Calculated properties

* K3CePu2Se6 in C2/m, no. 12: HSE06 calculated minimum direct band gap 2.29 eV
* SrAsF5 in Pbcm, no. 57: HSE06 calculated minimum direct band gap 6.90 eV, calculated energy gap including spin-orbit interaction 6.83 eV
* In3O3(BO3) in P6_3/m, no. 176: HSE06 calculated minimum direct band gap 3.49 eV, calculated energy gap including spin-orbit interaction 3.49 eV, crystal density 5.85 g/cc, decomposition energy (negative if stable) 96 meV per atom
* RbZnIn2Br5 in I4/mcm, no. 140: HSE06 calculated minimum direct band gap 2.72 eV, calculated energy gap including spin-orbit interaction 2.65 eV
* CaZnH4 in Cmcm, no. 63: HSE06 calculated minimum direct band gap 4.54 eV, calculated energy gap including spin-orbit interaction 4.11 eV
* TlCuOsCl6 in C2, no. 5: HSE06 calculated minimum direct band gap 0.96 eV
* BaCa(SeO4)2 in R-3, no. 148: HSE06 calculated minimum direct band gap 6.09 eV, calculated energy gap including spin-orbit interaction 6.08 eV
* TlInP2Se6 in P-1, no. 2, on the r2SCAN+rVV10 structure: PBE0 (remark: it relaxed far from the starting structure) calculated minimum direct band gap 3.02 eV
* Rb2Pb2O3 in I2_13, no. 199: HSE06 calculated minimum direct band gap 2.58 eV, calculated energy gap including spin-orbit interaction 1.88 eV, calculated direct band gap with SOC 1.90 eV
* Yb2MgIrO6 in R-3, no. 148: HSE06 calculated minimum direct band gap 1.21 eV
* NaPbF5 in C2/c: HSE06 calculated minimum direct band gap 5.00 eV, calculated energy gap including spin-orbit interaction 4.90 eV, calculated direct band gap with SOC 5.01 eV
* Cs3ReN3 in P21/c: HSE06 calculated minimum direct band gap 2.19 eV